DFT results

Ca2AgIn [Fm-3m] by DFT (PBEsol) → conventional cell volume 412.8 Å³, number of atoms in the cell 16
cubic BaTiO3 [Pm-3m] by DFT (PBEsol) → conventional cell volume (Z = 1) 63.14 Å³